With r2SCAN meta-GGA, we obtain for YHf4N6 in Cmcm a volume of the conventional unit cell of 545.2 Å³, a number of formula units Z of 4 and a volume per atom of 12.39 Å³. Calculations on Lu(CN2)Cl in Cccm with DFT (PBE) yield a conventional cell volume of 324.4 Å³ and a number of atoms in the cell of 20. Calculations on ZrSnO4 in C2/c with SevenNet-0+D3(BJ) (machine-learned potential) yield a cell volume (24 atoms) of 282.0 Å³. With SG4, we obtain for Sn2Pb3Se2Te3 in R3m a unit cell volume (hexagonal axes) of 903.0 Å³ and a number of formula units Z of 3. With DFT-LDA, we obtain for SnS2 in Pnnm a cell volume (Z = 2) of 140.1 Å³. With DFT (PBEsol), we obtain for Nb2WMo2 in C2/m a cell volume V of 161.7 Å³, a number of atoms in the cell of 10 and a volume per atom of 16.17 Å³. With PET-OMat-S+D3(BJ) (machine-learned potential), we obtain for YAl2N3 in Imm2 a unit cell volume (12 atoms) of 149.6 Å³. Calculations on Co3Cd2C in P4332 with DFT (PBE) yield a conventional cell volume (24 atoms) of 299.5 Å³. Calculations on HfTeSe4 in C2/m with HSE06+D3(BJ) yield a conventional cell volume of 298.9 Å³ and a number of atoms in the cell of 12. With r2SCAN meta-GGA, we obtain for ordered V3Te0.5Se0.5 in P-3 a cell volume (24 atoms) of 331.3 Å³ and a volume per atom of 13.80 Å³. With SCAN, we obtain for MgRuAgSi in F-43m a unit cell volume (Z = 4) of 226.9 Å³. With r2SCAN meta-GGA, we obtain for CoPt3 in Pm-3m a unit-cell volume (4 atoms) of 57.97 Å³. With SevenNet-0 (machine-learned potential), we obtain for Pb2ZrSnO6 in P4mm a unit-cell volume (10 atoms) of 147.1 Å³. With r2SCAN meta-GGA, we obtain for Mo6B2Ge in P312 a cell volume V of 135.4 Å³ and a number of formula units Z of 1. With r2SCAN meta-GGA, we obtain for La3Se2SF3 in R32 a volume of the conventional unit cell (hexagonal axes, 27 atoms) of 564.9 Å³ and a volume per atom of 20.92 Å³. With r2SCAN meta-GGA, we obtain for CaNi2F6 in C2/m a cell volume of 227.9 Å³, a number of atoms in the cell of 18 and a volume per atom of 12.66 Å³. With DFT (PBEsol), we obtain for TiNbRu2 in P4/mmm a unit cell volume of 58.99 Å³ and a number of formula units Z of 1. With PET-OMat-S (machine-learned potential), we obtain for Pd6AgAuZn4 in I4/mmm a unit cell volume (24 atoms) of 363.7 Å³. With DFT (PBE), we obtain for Ta2ZrN3 in P-6m2 a cell volume (Z = 2) of 137.2 Å³. Calculations on LuNi4Sn in Cmmm with r2SCAN meta-GGA yield a volume of the unit cell (Z = 2) of 175.7 Å³ and a volume per atom of 14.64 Å³. Calculations on BeCu2GeTe4 in I-4 with PBEsol0 yield a unit cell volume (16 atoms) of 397.2 Å³. Calculations on ScHf6Sn2N6 in P-3m1 with r2SCAN meta-GGA yield a volume of the unit cell (15 atoms) of 207.8 Å³ and a volume per atom of 13.85 Å³. With r2SCAN meta-GGA, we obtain for ZrTi4HfN6 in P3m1 a unit cell volume (12 atoms) of 123.4 Å³ and a volume per atom of 10.29 Å³. With r²SCAN+rVV10, we obtain for ordered K0.5Li1.5Se in P-3m1 a unit cell volume (6 atoms) of 122.3 Å³ and a volume per atom of 20.39 Å³.